DFT results

[GGA-PBEsol] RhCo intermetallic [I4_1/amd, tetragonal], (1 0 0) face, 3.6-Å-thick slab: density of states within about 0.2 eV of the Fermi energy = 1.639 states/eV per atom, spin polarization near the Fermi level = -31.12 %, highest spin moment of any atom = 1.979 μ_B
[r2SCAN+rVV10] BaIrTe [P-6m2]: density of states within about 0.2 eV of the Fermi energy = 0.826 states/eV per atom
[OFR2] TiNbVW intermetallic [F-43m, cubic], at 6 gigapascals: density of states within about 0.2 eV of the Fermi energy = 1.604 states/eV per atom, average Fermi velocity = 3.899 10⁵ m/s
[r²SCAN] Al1 Ca2 Ge1 [Cmcm, orthorhombic]: density of states within about 0.2 eV of the Fermi energy = 0.472 states/eV per atom